Calculated properties

DFT (r2SCAN) run on Ni2CaSi (P63/mmc, no. 194) finished: unit cell volume (8 atoms) = 133.8 Å³, volume per atom = 16.72 Å³
DFT (r2SCAN) run on KRbS (F-43m, no. 216) finished: unit cell volume = 439.9 Å³, number of atoms in the cell = 12, volume per atom = 36.66 Å³
SevenNet-0+D3(BJ) (machine-learned potential) run on beta-Si3N4 (P63/m, no. 176) finished: unit cell volume (Z = 2) = 146.4 Å³
DFT (r2SCAN) run on AuPd6Mn5 (Immm, no. 71) finished: unit cell volume (24 atoms) = 360.0 Å³